r2SCAN meta-GGA predicts that AlRuSc (Cmcm) has a magnetization M of 0.2 Bohr magnetons per atom. r2SCAN+U predicts that KFeBP2O9H (P2_1/c) has a magnetization M of 0.0 Bohr magnetons per atom. r2SCAN meta-GGA gives RhPt5 (P4/mmm) a magnetization M of 0.0 Bohr magnetons per atom. r2SCAN meta-GGA gives Sc2W4Si3C3 (C2/m) a magnetization M of 0.0 Bohr magnetons per atom. r2SCAN meta-GGA predicts that Ga2CuCo (P4/mmm) has a magnetization M of 0.0 Bohr magnetons per atom. r2SCAN meta-GGA predicts that TiGeO4 (Cmmm) has a magnetization M of 0.0 Bohr magnetons per atom. r2SCAN+U gives GaMnBaF7 (C2/c) a magnetization M of 0.0 Bohr magnetons per atom. r2SCAN+rVV10 gives Ca6P3F (Cmc2_1) a magnetization M of 0.2 Bohr magnetons per atom.